Calculated properties

Ag3Au2Mg (No. 155) / DFT (r2SCAN) / Ag–Ag nearest-neighbor distance: 2.86 Å / Mg–Au nearest-neighbor distance: 2.89 Å
Cl6K2MnPb (No. 12) / r2SCAN+U+rVV10 / Mn–Cl nearest-neighbor distance: 2.53 Å / Pb–Cl nearest-neighbor distance: 2.85 Å / K–Cl nearest-neighbor distance: 3.09 Å
C3H9IN6O (No. 2) / r2SCAN+rVV10 / H–O nearest-neighbor distance: 0.97 Å / H–N nearest-neighbor distance: 1.01 Å / C–N nearest-neighbor distance: 1.32 Å / H–I nearest-neighbor distance: 2.65 Å
Co3O6Y (No. 12) / r2SCAN+U / Co–O nearest-neighbor distance: 1.91 Å / Y–O nearest-neighbor distance: 2.27 Å
ScZnGa (P-6m2) / DFT (r2SCAN) / Zn–Ga nearest-neighbor distance: 2.47 Å / Sc–Ga nearest-neighbor distance: 2.96 Å
IrO5SrZn (No. 15) / DFT (r2SCAN) / Zn–O nearest-neighbor distance: 1.91 Å / Ir–O nearest-neighbor distance: 1.92 Å / Sr–O nearest-neighbor distance: 2.48 Å
AlCo2Hf2Pt2Zn (No. 115) / DFT (r2SCAN) / Hf–Pt nearest-neighbor distance: 2.68 Å / Pt–Al nearest-neighbor distance: 2.68 Å / Hf–Co nearest-neighbor distance: 2.70 Å / Co–Zn nearest-neighbor distance: 2.71 Å
K2Ni3Se4 (No. 70) / DFT (r2SCAN) / Ni–Se nearest-neighbor distance: 2.32 Å / K–Se nearest-neighbor distance: 3.48 Å
Cu2InPt (No. 123) / DFT (r2SCAN) / Cu–In nearest-neighbor distance: 2.73 Å / Cu–Pt nearest-neighbor distance: 2.73 Å
NiO6PuZn (No. 15) / r2SCAN+U / Ni–O nearest-neighbor distance: 1.87 Å / Pu–O nearest-neighbor distance: 1.94 Å / Zn–O nearest-neighbor distance: 2.06 Å
ZnGa2Sn (Cmcm) / DFT (r2SCAN) / Zn–Ga nearest-neighbor distance: 2.58 Å / Zn–Sn nearest-neighbor distance: 2.94 Å
CrRuSiV (No. 216) / DFT (r2SCAN) / Cr–Si nearest-neighbor distance: 2.53 Å / V–Cr nearest-neighbor distance: 2.53 Å / V–Ru nearest-neighbor distance: 2.53 Å
BaN7Si4Yb (No. 186) / DFT (r2SCAN) / Si–N nearest-neighbor distance: 1.71 Å / Yb–N nearest-neighbor distance: 2.29 Å / Ba–N nearest-neighbor distance: 2.98 Å
Ca3MoN4 (No. 31) / DFT (r2SCAN) / Mo–N nearest-neighbor distance: 1.82 Å / Ca–N nearest-neighbor distance: 2.25 Å
IrNb6Ru5 (No. 8) / DFT (r2SCAN) / Nb–Ru nearest-neighbor distance: 2.61 Å / Nb–Ir nearest-neighbor distance: 2.68 Å / Nb–Nb nearest-neighbor distance: 2.76 Å
CrCu2Te4 (No. 111) / r2SCAN+rVV10 / Cr–Te nearest-neighbor distance: 2.52 Å / Cu–Te nearest-neighbor distance: 2.55 Å
CoNiPd2 (No. 123) / DFT (r2SCAN) / Ni–Pd nearest-neighbor distance: 2.62 Å / Co–Pd nearest-neighbor distance: 2.63 Å
BiRhTe (No. 198) / DFT (r2SCAN) / Rh–Te nearest-neighbor distance: 2.68 Å / Bi–Rh nearest-neighbor distance: 2.75 Å
Ag2Cl6ITl (No. 1) / r2SCAN+rVV10 / Tl–Cl nearest-neighbor distance: 2.48 Å / I–Cl nearest-neighbor distance: 2.56 Å / Ag–Cl nearest-neighbor distance: 2.57 Å
Rh3S8 (No. 148) / DFT (r2SCAN) / S–S nearest-neighbor distance: 2.08 Å / Rh–S nearest-neighbor distance: 2.38 Å
YFe2GaC (Cmcm) / DFT (r2SCAN) / Fe–C nearest-neighbor distance: 1.83 Å / Fe–Ga nearest-neighbor distance: 2.44 Å / Y–C nearest-neighbor distance: 2.61 Å
Ni2ScZn (No. 225) / DFT (r2SCAN) / Ni–Zn nearest-neighbor distance: 2.59 Å / Sc–Ni nearest-neighbor distance: 2.59 Å
Ba2P3Pt (No. 14) / r2SCAN+rVV10 / P–P nearest-neighbor distance: 2.17 Å / Pt–P nearest-neighbor distance: 2.31 Å / Ba–P nearest-neighbor distance: 3.28 Å
La2Ni6B (R-3m) / DFT (r2SCAN) / Ni–B nearest-neighbor distance: 2.11 Å / La–Ni nearest-neighbor distance: 2.75 Å